DFT results

Compound & Symmetry & Method & Result \\
\hline
Sr2Zn3 & Cmcm & r²SCAN & plasma frequency ω_p 4.13 eV; root-mean-square Fermi velocity 4.76 ×10⁵ m/s; electrical resistivity times electron MFP 15.6 ×10⁻¹⁶ Ω m²; minimum plasma frequency 3.40 eV; ω_p,max 4.69 eV; electrical resistivity times electron mean free path (ρ·λ) for transport along the best axis 12.5 ×10⁻¹⁶ Ω m² \\
Au5GeBi & P4/mmm & r²SCAN & plasma frequency ω_p 5.42 eV; root-mean-square Fermi velocity 7.34 ×10⁵ m/s; electrical resistivity times electron MFP 13.2 ×10⁻¹⁶ Ω m²; minimum plasma frequency 4.81 eV; ω_p,max 5.70 eV; electrical resistivity times electron mean free path (ρ·λ) for transport along the best axis 12.0 ×10⁻¹⁶ Ω m² \\
FeCo3 & Fm-3m & r²SCAN & plasma frequency ω_p 8.04 eV; root-mean-square Fermi velocity 5.67 ×10⁵ m/s; electrical resistivity times electron MFP 5.52 ×10⁻¹⁶ Ω m²; transport spin polarization 43 % \\
Mg8InGa2 & C2/m & r²SCAN & plasma frequency ω_p 5.47 eV; root-mean-square Fermi velocity 8.40 ×10⁵ m/s; electrical resistivity times electron MFP 14.6 ×10⁻¹⁶ Ω m²; minimum plasma frequency 5.27 eV; ω_p,max 5.59 eV; electrical resistivity times electron mean free path (ρ·λ) for transport along the best axis 13.9 ×10⁻¹⁶ Ω m² \\
Er3Ga5 & Pnma & r²SCAN & plasma frequency ω_p 2.51 eV; root-mean-square Fermi velocity 3.27 ×10⁵ m/s; electrical resistivity times electron MFP 28.2 ×10⁻¹⁶ Ω m²; minimum plasma frequency 2.28 eV; ω_p,max 2.74 eV; electrical resistivity times electron mean free path (ρ·λ) for transport along the best axis 24.5 ×10⁻¹⁶ Ω m² \\
PtSiBi & R-3m & r²SCAN+rVV10 & plasma frequency ω_p 6.06 eV; root-mean-square Fermi velocity 9.90 ×10⁵ m/s; electrical resistivity times electron MFP 13.7 ×10⁻¹⁶ Ω m²; minimum plasma frequency 4.48 eV; ω_p,max 6.71 eV; electrical resistivity times electron mean free path (ρ·λ) for transport along the best axis 11.1 ×10⁻¹⁶ Ω m² \\
Sr2CuZn2 & C2/m & r²SCAN & plasma frequency ω_p 3.26 eV; root-mean-square Fermi velocity 4.38 ×10⁵ m/s; electrical resistivity times electron MFP 22.6 ×10⁻¹⁶ Ω m²; minimum plasma frequency 2.48 eV; ω_p,max 3.79 eV; electrical resistivity times electron mean free path (ρ·λ) for transport along the best axis 17.3 ×10⁻¹⁶ Ω m² \\
HfTa2Mo & P4/mmm & r²SCAN & plasma frequency ω_p 6.05 eV; root-mean-square Fermi velocity 4.65 ×10⁵ m/s; electrical resistivity times electron MFP 6.65 ×10⁻¹⁶ Ω m²; minimum plasma frequency 4.88 eV; ω_p,max 6.56 eV; electrical resistivity times electron mean free path (ρ·λ) for transport along the best axis 5.57 ×10⁻¹⁶ Ω m² \\
Cu7AlSe8 & C2 & r²SCAN & plasma frequency ω_p 2.89 eV; root-mean-square Fermi velocity 3.06 ×10⁵ m/s; electrical resistivity times electron MFP 20.6 ×10⁻¹⁶ Ω m²; minimum plasma frequency 2.57 eV; ω_p,max 3.24 eV; electrical resistivity times electron mean free path (ρ·λ) for transport along the best axis 18.5 ×10⁻¹⁶ Ω m² \\
TaZn16 & Cmcm & r²SCAN & plasma frequency ω_p 3.24 eV; root-mean-square Fermi velocity 5.34 ×10⁵ m/s; electrical resistivity times electron MFP 27.5 ×10⁻¹⁶ Ω m²; minimum plasma frequency 2.75 eV; ω_p,max 3.69 eV; electrical resistivity times electron mean free path (ρ·λ) for transport along the best axis 23.4 ×10⁻¹⁶ Ω m² \\
Ca3Ag4Zn4 & C2/m & r²SCAN & plasma frequency ω_p 4.93 eV; root-mean-square Fermi velocity 6.78 ×10⁵ m/s; electrical resistivity times electron MFP 14.6 ×10⁻¹⁶ Ω m²; minimum plasma frequency 4.46 eV; ω_p,max 5.55 eV; electrical resistivity times electron mean free path (ρ·λ) for transport along the best axis 11.5 ×10⁻¹⁶ Ω m² \\
CaYTeSe & R3m & r²SCAN+rVV10 & plasma frequency ω_p 3.85 eV; root-mean-square Fermi velocity 6.12 ×10⁵ m/s; electrical resistivity times electron MFP 21.2 ×10⁻¹⁶ Ω m²; minimum plasma frequency 3.12 eV; ω_p,max 4.16 eV; electrical resistivity times electron mean free path (ρ·λ) for transport along the best axis 18.3 ×10⁻¹⁶ Ω m² \\
TaNbPt & Fmm2 & r²SCAN & plasma frequency ω_p 5.84 eV; root-mean-square Fermi velocity 5.44 ×10⁵ m/s; electrical resistivity times electron MFP 8.23 ×10⁻¹⁶ Ω m²; minimum plasma frequency 4.98 eV; ω_p,max 7.13 eV; electrical resistivity times electron mean free path (ρ·λ) for transport along the best axis 5.26 ×10⁻¹⁶ Ω m² \\
CrMnAs2 & P-3m1 & r²SCAN & plasma frequency ω_p 4.38 eV; root-mean-square Fermi velocity 6.06 ×10⁵ m/s; electrical resistivity times electron MFP 16.5 ×10⁻¹⁶ Ω m²; minimum plasma frequency 4.32 eV; ω_p,max 4.41 eV; electrical resistivity times electron mean free path (ρ·λ) for transport along the best axis 16.2 ×10⁻¹⁶ Ω m² \\
Ni7GeP2 & I4/mmm & r²SCAN & plasma frequency ω_p 4.14 eV; root-mean-square Fermi velocity 3.77 ×10⁵ m/s; electrical resistivity times electron MFP 12.1 ×10⁻¹⁶ Ω m²; minimum plasma frequency 2.90 eV; ω_p,max 4.63 eV; electrical resistivity times electron mean free path (ρ·λ) for transport along the best axis 9.53 ×10⁻¹⁶ Ω m² \\
NbMn3Rh4 & P4/mmm & r²SCAN & plasma frequency ω_p 2.89 eV; root-mean-square Fermi velocity 4.27 ×10⁵ m/s; electrical resistivity times electron MFP 28.0 ×10⁻¹⁶ Ω m²; minimum plasma frequency 2.14 eV; ω_p,max 3.20 eV; electrical resistivity times electron mean free path (ρ·λ) for transport along the best axis 22.8 ×10⁻¹⁶ Ω m² \\